Computed values

* tetragonal Sr₄PbO₅ in I4: PBEsol (remark: without LO-TO splitting) highest Γ-point phonon frequency 348 cm⁻¹
* orthorhombic Na₂CuP in Cmcm: r2SCAN (remark: without LO-TO splitting) highest Γ-point phonon frequency 374 cm⁻¹